First-principles data

PBEsol+DMFT predicts that Re4SiV3 (Pmmm, no. 47) has an electronic heat capacity coefficient γ of 10.064 mJ/(mol K²).

r2SCAN+rVV10 predicts that amorphous (ZrO2)0.617(La2O3)0.235(SiO2)0.148 (remark: a learned potential made the glass) has a vibrational entropy at 300 K of 2.51 k_B per atom and a zero-point energy of 65.8 meV/atom.

r2SCAN gives GeRh3Sc4 (Pmmm, no. 47) an energy above hull of 83 meV/atom, a cohesive energy of 5.50 eV/atom, a states at Fermi level of 0.39 per eV per atom, an unenhanced Sommerfeld coefficient of 7.36 mJ/(mol K²) and a density of 6.82 g/cm³.

r2SCAN predicts that MoNb14Rh (P4/mmm, no. 123) has an energy above hull of 3 meV/atom, a cohesive energy of 6.42 eV/atom, a states at Fermi level of 0.97 per eV per atom, an unenhanced Sommerfeld coefficient of 36.5 mJ/(mol K²) and a density of 8.90 g/cm³.

r2SCAN predicts that BInIr3 (Pm-3m, no. 221) has an energy above hull of 106 meV/atom, a cohesive energy of 6.12 eV/atom, a states at Fermi level of 0.44 per eV per atom, an unenhanced Sommerfeld coefficient of 5.15 mJ/(mol K²), a density of 16.44 g/cm³ and a formation energy with spin-orbit coupling of -0.089 eV/atom.

PBEsol predicts that AlO6Sr2V (Fm-3m, no. 225) has a lowest optical phonon at the zone centre (negative if imaginary) of 104.2 cm⁻¹, a mean linear thermal expansion coefficient at 300 K of 9.744 10⁻⁶/K, a mean Grüneisen parameter at 300 K of 1.846, a heat capacity at constant pressure at 300 K of 196.1 J/(mol K), an entropy at 298.15 K of 189.7 J/(mol K) and a mean electronic relative permittivity of 6.312.

r2SCAN gives Mg4Ag3Al (P4/mmm) an energy above hull of 42 meV/atom, a cohesive energy of 2.52 eV/atom, a states at Fermi level of 0.28 per eV per atom, an unenhanced Sommerfeld coefficient of 5.28 mJ/(mol K²) and a density of 5.09 g/cm³.

r2SCAN predicts that PtSe2Y3 (Fddd, no. 70) has an energy above hull of 30 meV/atom, a cohesive energy of 5.65 eV/atom, a states at Fermi level of 0.47 per eV per atom, an unenhanced Sommerfeld coefficient of 6.72 mJ/(mol K²), a density of 6.96 g/cm³ and a formation energy with spin-orbit coupling of -1.801 eV/atom.

r2SCAN predicts that O2Ta (Pbca, no. 61) has an isochoric heat capacity (50 K) of 8.4 J/(mol K), an isochoric heat capacity (100 K) of 23.1 J/(mol K), an isochoric heat capacity (200 K) of 45.0 J/(mol K), an isochoric heat capacity (298 K) of 57.0 J/(mol K), an isochoric heat capacity (600 K) of 69.3 J/(mol K) and an isochoric heat capacity (1000 K) of 72.6 J/(mol K).

PBEsol+DMFT gives FeKP (P4/nmm, no. 129) (at 1.5 GPa) an electronic heat capacity coefficient γ of 4.356 mJ/(mol K²).

r2SCAN predicts that La2Au3Zn4Ge (P-4m2) has an energy above hull of 50 meV/atom, a cohesive energy of 3.38 eV/atom, a states at Fermi level of 0.64 per eV per atom, an unenhanced Sommerfeld coefficient of 15.1 mJ/(mol K²), a density of 9.76 g/cm³ and a formation energy with spin-orbit coupling of -0.606 eV/atom.

r2SCAN predicts that Ba4CuZn2Si20 (Ama2) has an energy above hull of 0.0 meV/atom, a cohesive energy of 4.28 eV/atom, a states at Fermi level of 0.18 per eV per atom, an unenhanced Sommerfeld coefficient of 11.6 mJ/(mol K²) and a density of 3.86 g/cm³.